First-principles data

Lu<sub>3</sub>CuO<sub>6</sub> (space group P-1) was studied in PBEsol, where its E<sub>f</sub> equals -2.86 eV per atom.